Simulation summary

K2Mn2C12O12·2H2O [P21/c] by r2SCAN+rVV10 => 3p-projected electron count per K site in the occupied bands 6.0, band center ε_3p − E_VBM of occupied K states -13.24 eV, 3d-projected electron count per Mn site in the occupied bands 5.2, band center ε_3d − E_VBM of occupied Mn states -1.80 eV, 1s-projected electron count per H site in the occupied bands 0.4, band center ε_1s − E_VBM of occupied H states -9.24 eV
Ba4SrFe5O15 [P4/mmm] by r2SCAN+U => 5p-projected electron count per Ba site in the occupied bands 5.9, occupied Ba 5p band centre relative to E_F -9.98 eV, 3d-projected electron count per Fe site in the occupied bands 5.6, occupied Fe 3d band centre relative to E_F -5.92 eV, 2p-projected electron count per O site in the occupied bands 5.1, occupied O 2p band centre relative to E_F -2.23 eV
Li3PmS6Tb2 [#12] by r²SCAN => 5d-projected electron count per Pm site in the occupied bands 1.8, 5d-projected electron count per Tb site in the occupied bands 1.8, 3p-projected electron count per S site in the occupied bands 4.9, band center ε_3p − E_VBM of occupied S states -1.73 eV
Ge3Hf3Rh [#12] by r²SCAN => 4p-projected electron count per Ge site in the occupied bands 2.9, occupied Ge 4p band centre relative to E_F -3.96 eV
Ni2RhZr [#123] by r²SCAN => 4d-projected electron count per Zr site in the occupied bands 3.1, occupied Zr 4d band centre relative to E_F -3.06 eV, 3d-projected electron count per Ni site in the occupied bands 8.8, occupied Ni 3d band centre relative to E_F -1.91 eV, 4d-projected electron count per Rh site in the occupied bands 8.4, occupied Rh 4d band centre relative to E_F -2.85 eV
C6H7N3OS [#2] by r2SCAN+rVV10 => 2p-projected electron count per C site in the occupied bands 2.5, band center ε_2p − E_VBM of occupied C states -5.62 eV, 1s-projected electron count per H site in the occupied bands 0.5, band center ε_1s − E_VBM of occupied H states -6.99 eV, 2p-projected electron count per O site in the occupied bands 4.7, band center ε_2p − E_VBM of occupied O states -3.55 eV
LaMg8Al4 [I4/mmm] by r²SCAN => 5d-projected electron count per La site in the occupied bands 2.9, occupied La 5d band centre relative to E_F -1.70 eV, 4f-projected electron count per La site in the occupied bands 0.1, occupied La 4f band centre relative to E_F -0.98 eV, 3p-projected electron count per Al site in the occupied bands 3.1, occupied Al 3p band centre relative to E_F -2.93 eV
Ac2BiHO [#119] by r²SCAN => 6d-projected electron count per Ac site in the occupied bands 1.6, occupied Ac 6d band centre relative to E_F -3.29 eV, 5f-projected electron count per Ac site in the occupied bands 0.4, occupied Ac 5f band centre relative to E_F -3.06 eV, 6s-projected electron count per Bi site in the occupied bands 1.6, occupied Bi 6s band centre relative to E_F -10.07 eV
B2Li3O6Sc [#14] by r²SCAN => 3d-projected electron count per Sc site in the occupied bands 1.2, band center ε_3d − E_VBM of occupied Sc states -3.01 eV, 2p-projected electron count per B site in the occupied bands 1.0, band center ε_2p − E_VBM of occupied B states -4.18 eV, 2p-projected electron count per O site in the occupied bands 5.1, band center ε_2p − E_VBM of occupied O states -2.45 eV
BiLa4Se2Sn [#10] by r2SCAN+rVV10 => 5d-projected electron count per La site in the occupied bands 2.0, occupied La 5d band centre relative to E_F -2.57 eV, 4f-projected electron count per La site in the occupied bands 0.2, occupied La 4f band centre relative to E_F -1.86 eV, 5s-projected electron count per Sn site in the occupied bands 1.3, occupied Sn 5s band centre relative to E_F -6.79 eV
CsTl(SH)2 [I4/m] by r2SCAN+rVV10 => 5p-projected electron count per Cs site in the occupied bands 5.9, band center ε_5p − E_VBM of occupied Cs states -7.59 eV, 6s-projected electron count per Tl site in the occupied bands 1.9, band center ε_6s − E_VBM of occupied Tl states -4.14 eV, 6p-projected electron count per Tl site in the occupied bands 1.0, 1s-projected electron count per H site in the occupied bands 0.5
CaLa2O4 [Pnma] by r²SCAN => 5d-projected electron count per La site in the occupied bands 1.2, band center ε_5d − E_VBM of occupied La states -1.97 eV, 4f-projected electron count per La site in the occupied bands 0.2, band center ε_4f − E_VBM of occupied La states -1.09 eV, 2p-projected electron count per O site in the occupied bands 4.9, band center ε_2p − E_VBM of occupied O states -1.39 eV
SbSiZr [#129] by r²SCAN => 4d-projected electron count per Zr site in the occupied bands 3.3, occupied Zr 4d band centre relative to E_F -2.05 eV, 3p-projected electron count per Si site in the occupied bands 2.8, occupied Si 3p band centre relative to E_F -2.97 eV, 5s-projected electron count per Sb site in the occupied bands 1.6, occupied Sb 5s band centre relative to E_F -9.27 eV
AgBaO5Pu [#15] by r2SCAN+U => 4d-projected electron count per Ag site in the occupied bands 9.7, band center ε_4d − E_VBM of occupied Ag states -2.00 eV, 5p-projected electron count per Ba site in the occupied bands 5.9, band center ε_5p − E_VBM of occupied Ba states -10.97 eV, 6d-projected electron count per Pu site in the occupied bands 1.7, band center ε_6d − E_VBM of occupied Pu states -3.90 eV
YScMg4Zn2 [P-4m2] by r²SCAN => 4d-projected electron count per Y site in the occupied bands 3.2, occupied Y 4d band centre relative to E_F -1.74 eV, 3d-projected electron count per Sc site in the occupied bands 2.4, occupied Sc 3d band centre relative to E_F -1.51 eV, 3d-projected electron count per Zn site in the occupied bands 10, occupied Zn 3d band centre relative to E_F -7.33 eV
Ga3Mn6V [#11] by r²SCAN => 3d-projected electron count per V site in the occupied bands 3.9, occupied V 3d band centre relative to E_F -2.04 eV, 3d-projected electron count per Mn site in the occupied bands 5.6, occupied Mn 3d band centre relative to E_F -3.16 eV, 4s-projected electron count per Ga site in the occupied bands 1.3, occupied Ga 4s band centre relative to E_F -7.25 eV
CoNbNiPt [#47] by r²SCAN => 4d-projected electron count per Nb site in the occupied bands 4.3, occupied Nb 4d band centre relative to E_F -3.74 eV, 3d-projected electron count per Co site in the occupied bands 7.9, occupied Co 3d band centre relative to E_F -2.31 eV, 3d-projected electron count per Ni site in the occupied bands 8.8, occupied Ni 3d band centre relative to E_F -2.43 eV
AlMn2Zr [#225] by r²SCAN => 3d-projected electron count per Mn site in the occupied bands 5.7, occupied Mn 3d band centre relative to E_F -2.46 eV, 4d-projected electron count per Zr site in the occupied bands 3.4, occupied Zr 4d band centre relative to E_F -1.91 eV, 3p-projected electron count per Al site in the occupied bands 2.7, occupied Al 3p band centre relative to E_F -2.74 eV
PuAu2Zn3 [P6/mmm] by r²SCAN => 6d-projected electron count per Pu site in the occupied bands 2.9, occupied Pu 6d band centre relative to E_F -3.08 eV, 5f-projected electron count per Pu site in the occupied bands 5.5, occupied Pu 5f band centre relative to E_F -0.89 eV, 5d-projected electron count per Au site in the occupied bands 9.7, occupied Au 5d band centre relative to E_F -5.24 eV
C22H12Br2N2O2 [#7] by r2SCAN+rVV10 => 2p-projected electron count per N site in the occupied bands 2.4, band center ε_2p − E_VBM of occupied N states -5.82 eV, 4p-projected electron count per Br site in the occupied bands 5.0, band center ε_4p − E_VBM of occupied Br states -3.27 eV
hilgardite-type B5BrCa2O9 by r²SCAN => 2p-projected electron count per B site in the occupied bands 1.1, band center ε_2p − E_VBM of occupied B states -5.13 eV, 2p-projected electron count per O site in the occupied bands 5.0, band center ε_2p − E_VBM of occupied O states -3.01 eV, 4p-projected electron count per Br site in the occupied bands 5.7, band center ε_4p − E_VBM of occupied Br states -1.25 eV
Al2Te2Y7 [#44] by r²SCAN => 4d-projected electron count per Y site in the occupied bands 2.1, occupied Y 4d band centre relative to E_F -1.68 eV, 3p-projected electron count per Al site in the occupied bands 2.6, occupied Al 3p band centre relative to E_F -1.52 eV, 5s-projected electron count per Te site in the occupied bands 1.6, occupied Te 5s band centre relative to E_F -12.52 eV
BaO4RbU [#107] by r2SCAN+U => 4p-projected electron count per Rb site in the occupied bands 5.9, band center ε_4p − E_VBM of occupied Rb states -10.66 eV, 5p-projected electron count per Ba site in the occupied bands 5.9, band center ε_5p − E_VBM of occupied Ba states -12.49 eV, 6d-projected electron count per U site in the occupied bands 1.7, band center ε_6d − E_VBM of occupied U states -3.90 eV
Sr3Pd2Pt2Ga4 [P-3m1] by r²SCAN => 4d-projected electron count per Pd site in the occupied bands 9.4, occupied Pd 4d band centre relative to E_F -3.31 eV, 5d-projected electron count per Pt site in the occupied bands 9.2, occupied Pt 5d band centre relative to E_F -3.32 eV, 4s-projected electron count per Ga site in the occupied bands 1.5, occupied Ga 4s band centre relative to E_F -6.33 eV